Calculated properties

Crystal; Symmetry; System; Theory; Remark; Result
trigonal Ti2V5W5; P3m1, #156; -; DFT-r2SCAN; -; "3d-projected local density of states at the Fermi level per eV per titanium atom 0.73; 3d-projected local density of states at the Fermi level per eV per vanadium atom 0.90; 5d-projected local density of states at the Fermi level per eV per tungsten atom 0.42"
Cu12VAs3S16; R3c; -; DFT-r2SCAN; -; "electric field gradient (EFG) V_zz at vanadium nuclei -0.82 ×10²¹ V/m²; asymmetry parameter η of the V EFG tensor 0.00; modulus of the vanadium nuclear quadrupole coupling e²Qq/h 1.03 MHz; highest NQR transition frequency for V 0.220 MHz; electric field gradient (EFG) V_zz at arsenic nuclei -3.56 ×10²¹ V/m²; asymmetry parameter η of the As EFG tensor 0.12"
hcp Ru; -; uniaxial strain ∥ [1-100]: +2%, transverse dimensions constant; DFT-r2SCAN; without LO-TO splitting; highest Γ-point phonon frequency 251 cm-1
tetragonal Mg4PuN5; I4/m, #87; -; DFT-r2SCAN; -; VB1–VB2 splitting in the spin channel of the VBM 0.00 eV